Calculations on La₂Ga₂Se [#166] with r2SCAN+rVV10 yield a La 5d contribution to N(E_F) in states per eV per La atom of 0.56, a La 4f contribution to N(E_F) in states per eV per La atom of 0.075, a Ga 4s contribution to N(E_F) in states per eV per Ga atom of 0.008, a Ga 4p contribution to N(E_F) in states per eV per Ga atom of 0.15 and a Se 4p contribution to N(E_F) in states per eV per Se atom of 0.081.
With r2SCAN with spin–orbit coupling, we obtain for holes in ZnInGaSe3S [P1] a S at carrier concentration 1e+18 cm⁻³ and T = 600 K of 662 μV/K, a S at carrier concentration 1e+19 cm⁻³ and T = 600 K of 465 μV/K, a S at carrier concentration 1e+20 cm⁻³ and T = 600 K of 280 μV/K and a S at carrier concentration 1e+21 cm⁻³ and T = 600 K of 127 μV/K.
With r2SCAN, we obtain for Sr₃La₃P₃Te₂Se [#8] a V/N of 32 Å³ per atom.
With r2SCAN+U, we obtain for Mg₂Ni₃O₈ [#12] a calculated density of 4.68 g/cm3 and an energy relative to the most stable decomposition products of 74 meV per atom.
Calculations on Na₈TiAs₄ [#227] with r2SCAN (remark: without LO-TO splitting) yield a maximum zone-center phonon frequency (no LO-TO splitting) of 317 1/cm.
With PBEsol, we obtain for ZrTeH2 [R3m] a stiffness matrix element C44 of 39.54 GPa, a VRH Poisson's ratio of 0.234, a polycrystalline longitudinal elastic wave velocity v_l of 5.121 km s⁻¹, a S-wave velocity of the polycrystalline material of 3.017 km s⁻¹ and a θ_D from elastic constants of 416.0 K.
Calculations on Ca2Pd6Si [R-3m] with r2SCAN yield a first-neighbor distance r(Pd–Si) of 2.33 Å and a first-neighbor distance r(Ca–Pd) of 2.95 Å.
Calculations on ordered BaMgSe₁.₅S₀.₅ [#25] with r2SCAN yield a theoretical E_g of 2.5 eV.
Calculations on amorphous TaBiLaZrOx (Ta:Bi:La:Zr = 66:14:12:8) with r2SCAN with HSE06's shift (remark: a learned potential made the glass) yield a theoretical Tauc-plot optical bandgap of 4.453 eV and a refractive index n at λ = 633 nm of 2.154.
With r2SCAN, we obtain for Rb₆UMo₄O₁₈ [#15] a ΔE_hull of 0.0 meV per atom, an atomization energy per atom of 5.30 eV per atom, a calculated density of 4.27 g/cm3 and a spin-orbit-corrected formation energy per atom of -2.425 eV per atom.
Calculations on CsAcTeSe [#160] (-0.5% uniaxial strain parallel to [11-20]) with r2SCAN yield a V/N of 43 Å³ per atom.
Calculations on Mg₃Rh₃Si₈ [#216] with r2SCAN yield a single-crystal elastic constant C11 of 208 GPa, a single-crystal elastic constant C12 of 83.5 GPa and a single-crystal elastic constant C44 of 46.7 GPa.